First-principles data

| Crystal | Space group | Theory | Conventional cell volume (Z = 4) [Å³] |
|---|---|---|---|
| PdMgSr<sub>4</sub> | C2/c, no. 15 | r2SCAN | 949.7 |